r²SCAN run on ZrOS (space group P213) finished: static εr = 16.9
LDA run on β-pyrochlore RbOs₂O₆ finished: sound velocity, longitudinal = 6.00 km/s, transverse sound velocity vt = 3.46 km/s, Debye temperature θD = 474 K [experiment: Debye temperature 186 K (β-pyrochlore)]
r2SCAN+rVV10 run on Ba₅WN₅ (space group C2/m) finished: elastic stiffness constant C44 = 7.1 GPa, elastic stiffness constant C55 = 16.9 GPa, elastic stiffness constant C66 = 27.5 GPa, elastic stiffness constant C15 = 0.6 GPa, elastic stiffness constant C25 = -2.1 GPa, elastic stiffness constant C35 = 5.5 GPa
HSE06 run on AlPS₄ (space group P222) finished: calculated smallest direct gap = 3.87 eV, calculated SOC-corrected band gap = 3.67 eV